DFT results

compound  symmetry  system  functional  remark  result  experimental value
cesium palladium gold bromide Cs2PdAuBr6  I4/mmm  -  r2SCAN+rVV10  -  per-atom electron population of the occupied Cs(5p) states 6.0; DOS-weighted average of E − E_F over occupied Cs 5p states -7.46 eV; per-atom electron population of the occupied Pd(4d) states 8.9; DOS-weighted average of E − E_F over occupied Pd 4d states -2.57 eV; per-atom electron population of the occupied Au(5d) states 9.5; DOS-weighted average of E − E_F over occupied Au 5d states -3.58 eV  -
barium calcium gold arsenide BaCaAuAs  F-43m  -  PBEsol  -  minimum optical phonon frequency ω_min at the Γ point (imaginary modes negative) 62.09 cm^-1; extraordinary minus ordinary refractive index 0.000  -
ilmenite-type sodium niobate  -  -  r²SCAN  -  theoretical E_gap 4.6 eV  NaNbO3 (Pbcm): band gap = 3.48 eV
half-Heusler HoNiSb  -  -  r²SCAN  -  mean Ho Bader volume 16.2 Å3; mean Ni Bader volume 16.4 Å3; mean Sb Bader volume 29.5 Å3  -
Cd3S5Se2Zn4  R3m  -  MACE-MPA-0 (machine-learned potential)  -  atomic volume 24 Å³ per atom  -
zincblende GeSi  -  electrons in the conduction band  r2SCAN with spin–orbit coupling  The undoped crystal's own electrons and holes change the coefficient by 10 μV/K or more up to 10¹⁹ per cm³ at 900 K, and the second set's often at heavier doping and lower temperature too. Those values hang on the gap, and on giving electrons and holes the same relaxation time. r2SCAN usually makes a gap too narrow. HSE06 gives these bands a gap of 1.04 eV  thermopower at 600 K for a doping level of 1e+18 cm⁻³ -598 μV K⁻¹; thermopower at 600 K for a doping level of 1e+19 cm⁻³ -405 μV K⁻¹; thermopower at 600 K for a doping level of 1e+20 cm⁻³ -214 μV K⁻¹; thermopower at 600 K for a doping level of 1e+21 cm⁻³ -78 μV K⁻¹  -
Mn2PtO6  P42/mnm  (111) surface  r²SCAN  may be polar  γ_surf 1.6 J m⁻²  -
CuGa3As2Te2  P-4m2  -  r²SCAN  -  CBM shift per unit temperature at room temperature excluding lattice expansion -0.12 meV/K; zero-point renormalization of the conduction band minimum at fixed lattice parameters -13 meV; phonon-induced CBM shift at room temperature in a fixed cell -41 meV  -